crystal  space group  method  result
Ni4Ga3Ge  R3, no. 146  r2SCAN, harmonic, at constant volume  constant-volume heat capacity at 298 K (r2SCAN, harmonic approximation) 186.4 J/(mol K)
TaNbAsBi  Pmm2, no. 25  PBEsol+DMFT  Sommerfeld constant 0.296 mJ/(mol K²)
Zr3NbC4  Cmmm, no. 65  r2SCAN  energy above the convex hull 1 meV atom⁻¹; cohesive energy 7.67 eV/atom; density of states at the Fermi level 0.21 per eV per atom; band value of the electronic specific heat coefficient 3.92 mJ/(mol K²); mass per unit volume 6.86 g/cc
WFeRu2  P4/mmm, no. 123  r2SCAN  energy above the convex hull 104 meV atom⁻¹; cohesive energy 6.24 eV/atom; density of states at the Fermi level 0.68 per eV per atom; band value of the electronic specific heat coefficient 6.44 mJ/(mol K²); mass per unit volume 13.39 g/cc; SOC-corrected formation energy 0.075 eV/atom
A15 Mo3Ge  Pm-3n  PBEsol+DMFT  Sommerfeld constant 5.392 mJ/(mol K²)
Pr4Bi3  I-43d  r2SCAN+rVV10  heat capacity at constant volume (50 K) 107.8 J/(mol K); heat capacity at constant volume (100 K) 152.6 J/(mol K); heat capacity at constant volume (200 K) 168.7 J/(mol K); heat capacity at constant volume (298 K) 172.2 J/(mol K); heat capacity at constant volume (600 K) 173.6 J/(mol K); heat capacity at constant volume (1000 K) 174.3 J/(mol K)
ScAlN2  P2/m, no. 10  PBEsol  lowest optical-branch frequency at the BZ center (negative for an imaginary mode) 169.4 cm^-1; mean linear expansion coefficient α at 300 K 8.764 ppm/°C; Grüneisen γ(300 K) 1.957; heat capacity at 300 K under constant pressure 73.36 J/(mol K); standard entropy at 298.15 K 56.68 J/(mol K)
SrPdGa4  Pmma  r2SCAN  energy above the convex hull 114 meV atom⁻¹; cohesive energy 3.34 eV/atom; density of states at the Fermi level 0.28 per eV per atom; band value of the electronic specific heat coefficient 3.96 mJ/(mol K²); mass per unit volume 6.50 g/cc